Calculated properties

r2SCAN+rVV10 shifted to the HSE06 gap predicts that vacancy-ordered double perovskite Rb2TiCl6 (space group Fm-3m) has an absorption threshold for vertical transitions at α = 10 μm⁻¹ of 3.81 eV, a linear absorption coefficient (direct transitions, 589 nm) of 0.00 per μm and a maximum theoretical PV efficiency for a 0.5-micrometer-thick absorber (direct absorption only) of 0.9 %.